Simulation summary

Q: What does DFT (r2SCAN) give for LaMg4Pt (space group Pmma)?
A: The unscreened free-electron (Drude) plasma energy is 3.40 eV, the minimum unscreened plasma energy over polarizations is 2.79 eV, the position of the lowest plasmon resonance is 11.11 eV, the −ε′/ε″ (633 nm) is 0.75, the αs (opaque sample) is 35 % and the visible transmittance T_vis at a film thickness of 10 nm is 31 %.

Q: What does DFT (r2SCAN) give for the dilute limit of Si doping in ScV2Al20 (space group Fd-3m) (remark: it replaces Al; with a chemical potential of 0.0 eV for the replaced atom)?
A: The solution enthalpy referenced to the pure solute element is 0.48 eV.

Q: What does PET-OMat-S (machine-learned potential) give for BaIn2 (space group P6/mmm)?
A: The cell volume per atom is 36.7 Å3/atom.

Q: What does SevenNet-l3i5 (machine-learned potential) give for LaBi2 (space group Cmmm)?
A: The lowest zone-center optical phonon frequency (negative if imaginary) is 25.91 1/cm.

Q: What does r2SCAN+SOC give for n-type carriers in SrCa3Ti4O12 (space group Pm)?
A: The Seebeck coefficient (1e+18 cm⁻³ doping, 900 K) is -773 μV/K, the Seebeck coefficient (1e+19 cm⁻³ doping, 900 K) is -575 μV/K, the Seebeck coefficient (1e+20 cm⁻³ doping, 900 K) is -378 μV/K and the Seebeck coefficient (1e+21 cm⁻³ doping, 900 K) is -189 μV/K.

Task: estimate the r2SCAN+rVV10 result for CsCdZnCl5 (space group C2/c).
Answer: electron band mass 0.47 m_0

Q: What does r2SCAN+rVV10 give for Y8Ge3PTe4 (space group R-3m)?
A: The CIE L* is 66, the a* value is 2, the colour coordinate b* is 4 and the C* is 4.

Task: estimate the optB86b-vdW result for BaHgS2 (space group Pmc2_1).
Answer: formation enthalpy -1.27 eV atom⁻¹

Task: estimate the r2SCAN+U+rVV10 result for Tl2BaMoBr8 (space group P2/m).
Answer: DOS at EF with SOC 0.27 per eV per atom

Q: What does DFT (r2SCAN) give for VNi15Sb4 (space group P4/mmm)?
A: The density of states at the Fermi energy is 0.82 per eV per atom.

Q: What does r2SCAN+U give for CaMnF6 (space group R-3) (at 300 K)?
A: The 3rd-order/2nd-order force ratio in percent for thermal displacements with classical statistics is 18, the percentage share of four-phonon interactions in the scattering of heat-conducting phonons is 38 and the wave-like tunneling share of κL in percent is 22.

Task: estimate the DFT (r2SCAN) result for DyFe2Al (space group P-3m1).
Answer: shear modulus 58 GPa and Young's modulus (Y) 145 GPa

Task: estimate the DFT-PBEsol result for FePd6Ni2 (space group Fmmm) (+1.2% biaxial strain in the (001) plane).
Answer: density of states within about 0.2 eV of the Fermi energy 0.910 states/eV per atom, spin polarization near EF -53.96 %, largest on-site spin moment 3.157 Bohr magnetons, strain energy Es 2.705 meV per atom and average in-plane stress (σxx + σyy)/2 (tensile > 0) 2.668 GPa

Q: What does DFT (r2SCAN) give for MnZr4Se8 (space group C2/m)?
A: The density of states at the Fermi energy is 0.33 per eV per atom.

Q: What does r2SCAN+rVV10 give for Cs2PdSb2 (space group Cmcm)?
A: The bulk modulus B is 19 GPa.

Q: What does HSE06+SOC give for n-type carriers in ScTaO4 (space group Pnc2)?
A: The Seebeck coefficient (1e+18 cm⁻³ doping, 600 K) is -678 μV/K, the Seebeck coefficient (1e+19 cm⁻³ doping, 600 K) is -480 μV/K, the Seebeck coefficient (1e+20 cm⁻³ doping, 600 K) is -287 μV/K and the Seebeck coefficient (1e+21 cm⁻³ doping, 600 K) is -131 μV/K.